r2SCAN gives Ag$_{2}$CdO$_{4}$ in I4$_{1}$/amd, No. 141 a constant-volume heat capacity at 50 K of 35.0 J/(mol K), a constant-volume heat capacity at 100 K of 68.6 J/(mol K), a constant-volume heat capacity at 200 K of 114.8 J/(mol K), a constant-volume heat capacity at 298 K of 140.0 J/(mol K), a constant-volume heat capacity at 600 K of 164.5 J/(mol K) and a constant-volume heat capacity at 1000 K of 170.8 J/(mol K).
r2SCAN predicts that half-Heusler TiRhSb has a constant-volume heat capacity at 50 K of 15.9 J/(mol K), a constant-volume heat capacity at 100 K of 42.9 J/(mol K), a constant-volume heat capacity at 200 K of 63.9 J/(mol K), a constant-volume heat capacity at 298 K of 69.6 J/(mol K), a constant-volume heat capacity at 600 K of 73.5 J/(mol K) and a constant-volume heat capacity at 1000 K of 74.4 J/(mol K).
r2SCAN+U predicts that Mn$_{2}$GeO$_{4}$ in Pbam, No. 55 has a constant-volume heat capacity at 50 K of 14.0 J/(mol K), a constant-volume heat capacity at 100 K of 50.4 J/(mol K), a constant-volume heat capacity at 200 K of 106.4 J/(mol K), a constant-volume heat capacity at 298 K of 135.1 J/(mol K), a constant-volume heat capacity at 600 K of 163.1 J/(mol K) and a constant-volume heat capacity at 1000 K of 170.1 J/(mol K).
r2SCAN predicts that KLuS$_{2}$ in R$\bar{3}$m, No. 166 has a constant-volume heat capacity at 50 K of 27.6 J/(mol K), a constant-volume heat capacity at 100 K of 61.2 J/(mol K), a constant-volume heat capacity at 200 K of 86.4 J/(mol K), a constant-volume heat capacity at 298 K of 93.2 J/(mol K), a constant-volume heat capacity at 600 K of 98.0 J/(mol K) and a constant-volume heat capacity at 1000 K of 99.2 J/(mol K).
r2SCAN predicts that Zn$_{2}$GeSe$_{4}$ in I$\bar{4}$2m, No. 121 has a constant-volume heat capacity at 50 K of 59.5 J/(mol K), a constant-volume heat capacity at 100 K of 114.8 J/(mol K), a constant-volume heat capacity at 200 K of 154.7 J/(mol K), a constant-volume heat capacity at 298 K of 165.2 J/(mol K), a constant-volume heat capacity at 600 K of 172.2 J/(mol K) and a constant-volume heat capacity at 1000 K of 173.6 J/(mol K).
r2SCAN+U+rVV10 predicts that Rb$_{2}$MnBr$_{4}$ in I4/mmm, No. 139 has a constant-volume heat capacity at 50 K of 109.2 J/(mol K), a constant-volume heat capacity at 100 K of 149.8 J/(mol K), a constant-volume heat capacity at 200 K of 167.3 J/(mol K), a constant-volume heat capacity at 298 K of 171.5 J/(mol K), a constant-volume heat capacity at 600 K of 173.6 J/(mol K) and a constant-volume heat capacity at 1000 K of 174.3 J/(mol K).
Measurements on CaAl2O4 (P21/c) find a heat capacity of 120.8 J/(mol K) (298.15 K). r2SCAN gives CF-type CaAl$_{2}$O$_{4}$ a constant-volume heat capacity at 50 K of 3.5 J/(mol K), a constant-volume heat capacity at 100 K of 25.9 J/(mol K), a constant-volume heat capacity at 200 K of 84.7 J/(mol K), a constant-volume heat capacity at 298 K of 120.4 J/(mol K), a constant-volume heat capacity at 600 K of 157.5 J/(mol K) and a constant-volume heat capacity at 1000 K of 168.0 J/(mol K).
r2SCAN+rVV10 predicts that C$_{16}$H$_{12}$N$_{2}$O$_{2}$ in P$\bar{1}$, No. 2 has a constant-volume heat capacity at 50 K of 54 J/(mol K), a constant-volume heat capacity at 100 K of 106 J/(mol K), a constant-volume heat capacity at 200 K of 189 J/(mol K), a constant-volume heat capacity at 298 K of 278 J/(mol K), a constant-volume heat capacity at 600 K of 490 J/(mol K) and a constant-volume heat capacity at 1000 K of 624 J/(mol K).
r2SCAN+rVV10 predicts that KPdPS$_{4}$ in P4$_{2}$/mnm, No. 136 has a constant-volume heat capacity at 50 K of 49.7 J/(mol K), a constant-volume heat capacity at 100 K of 89.6 J/(mol K), a constant-volume heat capacity at 200 K of 133.0 J/(mol K), a constant-volume heat capacity at 298 K of 151.2 J/(mol K), a constant-volume heat capacity at 600 K of 168.0 J/(mol K) and a constant-volume heat capacity at 1000 K of 172.2 J/(mol K).
r2SCAN gives BiPt$_{3}$O$_{8}$ in P6$_{3}$mc, No. 186 a constant-volume heat capacity at 50 K of 40 J/(mol K), a constant-volume heat capacity at 100 K of 85 J/(mol K), a constant-volume heat capacity at 200 K of 168 J/(mol K), a constant-volume heat capacity at 298 K of 221 J/(mol K), a constant-volume heat capacity at 600 K of 276 J/(mol K) and a constant-volume heat capacity at 1000 K of 290 J/(mol K).
r2SCAN predicts that BaIrSbO$_{6}$ in P312, No. 149 has a constant-volume heat capacity at 50 K of 37.8 J/(mol K), a constant-volume heat capacity at 100 K of 78.3 J/(mol K), a constant-volume heat capacity at 200 K of 136.8 J/(mol K), a constant-volume heat capacity at 298 K of 171.9 J/(mol K), a constant-volume heat capacity at 600 K of 207.9 J/(mol K) and a constant-volume heat capacity at 1000 K of 217.8 J/(mol K).
r2SCAN predicts that Ba$_{2}$PbO$_{3}$ in P$\bar{1}$, No. 2 has a constant-volume heat capacity at 50 K of 49.8 J/(mol K), a constant-volume heat capacity at 100 K of 88.8 J/(mol K), a constant-volume heat capacity at 200 K of 122.4 J/(mol K), a constant-volume heat capacity at 298 K of 135.0 J/(mol K), a constant-volume heat capacity at 600 K of 145.8 J/(mol K) and a constant-volume heat capacity at 1000 K of 148.2 J/(mol K).
r2SCAN+rVV10 gives K$_{2}$NiVS$_{4}$ in Fddd, No. 70 a constant-volume heat capacity at 50 K of 61.6 J/(mol K), a constant-volume heat capacity at 100 K of 115.2 J/(mol K), a constant-volume heat capacity at 200 K of 162.4 J/(mol K), a constant-volume heat capacity at 298 K of 180.0 J/(mol K), a constant-volume heat capacity at 600 K of 194.4 J/(mol K) and a constant-volume heat capacity at 1000 K of 197.6 J/(mol K).
r2SCAN+rVV10 gives ordered Mg$_{0.75}$Cd$_{0.25}$Te in P$\bar{4}$3m, No. 215 a constant-volume heat capacity at 50 K of 20.6 J/(mol K), a constant-volume heat capacity at 100 K of 34.2 J/(mol K), a constant-volume heat capacity at 200 K of 44.4 J/(mol K), a constant-volume heat capacity at 298 K of 47.2 J/(mol K), a constant-volume heat capacity at 600 K of 49.2 J/(mol K) and a constant-volume heat capacity at 1000 K of 49.6 J/(mol K).
r2SCAN predicts that DyCoIn$_{5}$ in P4/mmm, No. 123 has a constant-volume heat capacity at 50 K of 79.1 J/(mol K), a constant-volume heat capacity at 100 K of 136.5 J/(mol K), a constant-volume heat capacity at 200 K of 163.8 J/(mol K), a constant-volume heat capacity at 298 K of 169.4 J/(mol K), a constant-volume heat capacity at 600 K of 173.6 J/(mol K) and a constant-volume heat capacity at 1000 K of 174.3 J/(mol K).
r2SCAN+rVV10 gives K$_{2}$Mg$_{3}$Cl$_{8}$ in C2/m, No. 12 a constant-volume heat capacity at 50 K of 91 J/(mol K), a constant-volume heat capacity at 100 K of 199 J/(mol K), a constant-volume heat capacity at 200 K of 280 J/(mol K), a constant-volume heat capacity at 298 K of 303 J/(mol K), a constant-volume heat capacity at 600 K of 318 J/(mol K) and a constant-volume heat capacity at 1000 K of 322 J/(mol K).